{"compound": "orthorhombic IrRuLaAsP", "space_group": "C222_1, No. 20", "method": "PBEsol+DMFT", "Sommerfeld coefficient [mJ/(mol K²)]": 4.290}